Computed values

At the r2SCAN+rVV10 level, NiGeS3 [No. 12] shows an average net Bader charge per Ni atom of 0.57 e, an average net Bader charge per Ge atom of 1.37 e and an average net Bader charge per S atom of -0.65 e.
At the r2SCAN+rVV10 with HSE06 band edges level, 1L-cadmium bromide/1L-hafnium triselenide (remark: this method failed a lab check: barrier for holes) shows a valence band offset of HfSe3 with respect to CdBr2 of 2.23 eV.
According to r2SCAN+rVV10, Cs2PaCl6 (cesium hexachloroprotactinate(IV)) [No. 225] has a total magnetic moment per atom of 0.1 μ_B/atom.
According to r2SCAN+rVV10 with HSE06 band edges, a B-for-C substitution (BC) in C22H14 (pentacene) [No. 4] (Wyckoff position 2a at (0.18, 0.66, 0.23), chemical potentials set by the host's decomposition phases) has an E_form at the VBM (q = +1) of 2.37 eV, an E_form at the VBM (q = 0) of 1.68 eV and an E_form at the VBM (q = -1) of 2.81 eV.
According to DFT (r2SCAN), BaY6Si3B6O24F2 [No. 156] (remark: without LO-TO splitting) has a highest-frequency Γ mode without LO–TO splitting of 1119 cm^-1.
According to r2SCAN+rVV10, Bi2AuSe2 [P21/m] has a mean Bi Bader volume of 26.1 Å^3, a mean Au Bader volume of 25.3 Å^3 and a mean Se Bader volume of 30.9 Å^3.
At the r2SCAN+U level, Cs2Ce3Br8 [No. 2] shows an average net Bader charge per Cs atom of 0.87 e, an average net Bader charge per Ce atom of 1.49 e and an average net Bader charge per Br atom of -0.78 e.
At the PET-OMAD-S (machine-learned potential) level, Pd8Sn2Bi [No. 12] (+1.6% [100] uniaxial strain) shows an energy relative to the unstrained structure of 0.996 meV atom⁻¹ and a uniaxial tensile stress (negative in compression) of 1.190 GPa.